Simulation summary

| Formula | Space group | Theory | Remark | Result |
|---|---|---|---|---|
| tetragonal CuRh2Ge | P4/mmm | r2SCAN meta-GGA | - | ρλ figure of merit along the worst transport axis 16.7 ×10⁻¹⁶ Ω m² |
| tetragonal Ca11C2N10 | P4_2/mnm | r2SCAN meta-GGA | - | energy above the convex hull 3 meV per atom; cohesive energy E_c 4.74 eV atom⁻¹; mass density 2.68 g/cm³ |
| rhombohedral In7Te10 | R32 | r2SCAN + spin-orbit coupling | The undoped crystal's own electrons and holes change the coefficient by 10 μV/K or more up to 10¹⁸ per cm³ at 900 K, and the second set's often at heavier doping and lower temperature too. Those values hang on the gap, and on giving electrons and holes the same relaxation time. r2SCAN usually makes a gap too narrow. In the DFT code and without spin-orbit coupling, HSE06 gives these bands a gap of 1.72 eV | Seebeck coefficient along a at zero doping and T = 600 K -331 uV/K; Seebeck coefficient along a at zero doping and T = 900 K -201 uV/K; undoped c-axis Seebeck coefficient at 600 K -367 uV/K; undoped c-axis Seebeck coefficient at 900 K -265 uV/K |
| triclinic CuRe2O8·4H2O | P-1 | r2SCAN+rVV10 | - | electron effective mass m_e* (6° off the b-axis) 30 m_e |